Calculated properties

[r²SCAN] NbV5Ir2 (P-4m2): unit cell volume = 112.7 Å³, number of atoms in the cell = 8
[LDA] Ga4Sb3As (#215): conventional cell volume = 210.9 Å³, number of formula units Z = 1
[r²SCAN+U] LaNi2NO5 (P-1): volume of the unit cell = 905.0 Å³, number of atoms in the cell = 72
[GGA-PBEsol] Mg5Sn3 intermetallic (#123): unit cell volume = 185.3 Å³, number of atoms in the cell = 8, volume per atom = 23.17 Å³
[rVV10] Pt3SeS5 (#8): volume of the conventional unit cell (18 atoms) = 352.9 Å³
[r²SCAN] low-pressure magnesium boron nitride: unit cell volume = 173.2 Å³, number of atoms in the cell = 14, volume per atom = 12.37 Å³
[MACE-MPA-0 (machine-learned potential)] digallium pentatelluride (#87): unit cell volume (Z = 2) = 459.6 Å³
[r²SCAN] ScZrIn intermetallic (#194): conventional cell volume = 135.3 Å³, number of formula units Z = 2
[MACE-MPA-0 (machine-learned potential)] cubic copper nitride: volume of the unit cell = 55.56 Å³, number of atoms in the cell = 4, volume per atom = 13.89 Å³
[r²SCAN] nickel manganese selenide (NiMnSe3) (#148): cell volume (hexagonal axes, 30 atoms) = 569.7 Å³
[r²SCAN] iron monosilicide (#221): cell volume (2 atoms) = 20.28 Å³
[rev-vdW-DF2] spinel ZnCr2S4 (Fd-3m): unit-cell volume (56 atoms) = 985.6 Å³
[GFN1-xTB (tight binding)] γ-copper(I) iodide (#216): conventional cell volume (Z = 4) = 237.4 Å³
[r²SCAN] PuPt2 intermetallic (#227): unit cell volume (Z = 8) = 456.9 Å³, volume per atom = 19.04 Å³
[PET-OMAD-S (machine-learned potential)] CoNiCuAl3 intermetallic (#63): cell volume (24 atoms) = 291.7 Å³
[r²SCAN] Li2Th(CN2)3 (R-3c): cell volume (hexagonal axes) = 939.6 Å³, number of atoms in the cell = 72
[GGA-PBEsol] Hf3Nb2C5 (R-3m): unit cell volume (hexagonal axes, Z = 3) = 350.9 Å³, volume per atom = 11.70 Å³
[r²SCAN+rVV10] lithium barium bismuth telluride (LiBaBiTe) (#129): conventional cell volume (8 atoms) = 254.2 Å³
[r²SCAN] Na2IrTeO6 (#146): unit cell volume (hexagonal axes) = 380.4 Å³, number of formula units Z = 3
[LDA] SnSeTe (P3m1): unit cell volume = 78.69 Å³, number of atoms in the cell = 3, volume per atom = 26.23 Å³
[r²SCAN] Sr2CuGa intermetallic (#160): cell volume V (hexagonal axes, Z = 3) = 403.4 Å³
[B3LYP] zircon-type lutetium orthovanadate (#141): cell volume (24 atoms) = 314.6 Å³
[PET-OMat-S (machine-learned potential)] CoHfO3 (R-3): unit cell volume (hexagonal axes, 30 atoms) = 351.5 Å³, volume per atom = 11.72 Å³
[r²SCAN] AlB2-type niobium diboride: cell volume (3 atoms) = 27.68 Å³